Simulation summary

crystal & symmetry & functional & result \\
\hline
inverse Heusler AlCuFe2 & - & r2SCAN meta-GGA & unit cell volume 195.0 Å³; number of formula units Z 4; volume per atom 12.19 Å³ \\
trigonal Hg3Mg3Se4Te2 & #156 & HSE06 hybrid DFT & unit cell volume 359.6 Å³; number of formula units Z 1 \\